Calculated properties

r²SCAN run on PtCaBaO3 (C2/m, no. 12) finished: occupation n_5p per Ba atom = 5.8, band center ε_5p − E_VBM of occupied Ba states = -12.23 eV, occupation n_5d per Pt atom = 8.3, band center ε_5d − E_VBM of occupied Pt states = -2.92 eV, occupation n_2p per O atom = 5.2, band center ε_2p − E_VBM of occupied O states = -3.40 eV
r²SCAN run on Mg2Pd5Au2 (C2/m) finished: occupation n_4d per Pd atom = 9.5, Pd 4d-band center vs. EF (occupied states) = -2.43 eV, occupation n_5d per Au atom = 9.8, Au 5d-band center vs. EF (occupied states) = -4.53 eV
r²SCAN run on Ga4InMg2 (P1, no. 1) finished: occupation n_5s per In atom = 1.2, In 5s-band center vs. EF (occupied states) = -5.12 eV, occupation n_5p per In atom = 2.1, In 5p-band center vs. EF (occupied states) = -3.41 eV, occupation n_4s per Ga atom = 1.2, Ga 4s-band center vs. EF (occupied states) = -6.20 eV
r²SCAN+rVV10 run on C10H10N4O (Cc) finished: occupation n_2p per C atom = 2.7, band center ε_2p − E_VBM of occupied C states = -5.08 eV, occupation n_1s per H atom = 0.6, band center ε_1s − E_VBM of occupied H states = -6.29 eV, occupation n_2p per O atom = 4.4, band center ε_2p − E_VBM of occupied O states = -3.85 eV
r²SCAN+rVV10 run on CrAlS3 (Cmc21, no. 36) finished: occupation n_3p per Al atom = 1.6, occupation n_3d per Cr atom = 4.7, band center ε_3d − E_VBM of occupied Cr states = -1.96 eV, occupation n_3p per S atom = 4.7, band center ε_3p − E_VBM of occupied S states = -2.63 eV
r²SCAN+rVV10 run on CuBaTe2Se4 (I-42m, no. 121) finished: occupation n_5p per Te atom = 3.8, Te 5p-band center vs. EF (occupied states) = -3.36 eV, occupation n_4p per Se atom = 4.7, Se 4p-band center vs. EF (occupied states) = -2.99 eV
r²SCAN run on LaPd2SnSb (P4/nmm) finished: occupation n_5p per Sb atom = 3.5, Sb 5p-band center vs. EF (occupied states) = -3.41 eV
r²SCAN run on AgMg4(AsO4)3 (I-42d) finished: occupation n_2p per O atom = 5.1, band center ε_2p − E_VBM of occupied O states = -3.58 eV